Computed values

Q: What does GGA-PBEsol give for rhombohedral La$_{2}$AsTe in No. 166 (remark: without LO-TO splitting)?
A: The highest-frequency Γ mode without LO–TO splitting is 174 cm^-1.

Q: What does r²SCAN give for triclinic Zn$_{8}$N$_{8}$H$_{16}$ClF$_{7}$ in No. 1 (remark: without LO-TO splitting)?
A: The highest-frequency Γ mode without LO–TO splitting is 3532 cm^-1.

Task: estimate the GGA-PBEsol result for rhombohedral ordered Ga$_{0.5}$Al$_{0.5}$P$_{0.75}$Sb$_{0.25}$ in No. 160 (remark: without LO-TO splitting).
Answer: highest-frequency Γ mode without LO–TO splitting 434 cm^-1

Q: What does PET-OMAD-S (machine-learned potential) give for tetragonal GaTa$_{4}$B in No. 124 (remark: without LO-TO splitting)?
A: The highest-frequency Γ mode without LO–TO splitting is 573 cm^-1.

Task: estimate the GGA-PBEsol result for tetragonal Al$_{4}$CuIr$_{3}$La$_{2}$ in No. 115 (remark: without LO-TO splitting).
Answer: highest-frequency Γ mode without LO–TO splitting 353 cm^-1

Task: estimate the N12 result for rhombohedral B$_{4}$PBiSb$_{2}$ in No. 160 (remark: without LO-TO splitting).
Answer: highest-frequency Γ mode without LO–TO splitting 732 cm^-1

Task: estimate the DFT-LDA result for trigonal ordered Cd$_{0.5}$Hg$_{0.5}$S$_{0.25}$Se$_{0.75}$ in No. 156 (remark: without LO-TO splitting).
Answer: highest-frequency Γ mode without LO–TO splitting 264 cm^-1

Task: estimate the DFT-LDA result for trigonal AlHgSBr in No. 156 (remark: without LO-TO splitting).
Answer: highest-frequency Γ mode without LO–TO splitting 513 cm^-1

Q: What does GGA-PBEsol give for monoclinic Al$_{2}$InYO$_{6}$ in No. 8 (remark: without LO-TO splitting)?
A: The highest-frequency Γ mode without LO–TO splitting is 794 cm^-1.

Q: What does MACE-MPA-0 (machine-learned potential) give for monoclinic W$_{6}$Nb in No. 12 (remark: without LO-TO splitting)?
A: The highest-frequency Γ mode without LO–TO splitting is 239 cm^-1.

Task: estimate the vdW-DF2 result for TiMoSi2C4 in P3m1 (remark: without LO-TO splitting).
Answer: highest-frequency Γ mode without LO–TO splitting 700 cm^-1

Task: estimate the GGA-PBEsol result for rhombohedral Ga$_{2}$BaB$_{2}$O$_{7}$ in No. 155 (remark: without LO-TO splitting).
Answer: highest-frequency Γ mode without LO–TO splitting 1240 cm^-1